Calculated properties

Ti4VIr3 (space group Pmmm, orthorhombic) by r2SCAN => states at the Fermi level per eV per atom of its element (Ti 3d) 0.47, states at the Fermi level per eV per atom of its element (V 3d) 0.69, states at the Fermi level per eV per atom of its element (Ir 5d) 0.40
Fe2WAl (space group P4/mmm) by r²SCAN+SOC => magnetic anisotropy constant 5.74 MJ/m³, magnetic anisotropy energy 0.93 meV per magnetic atom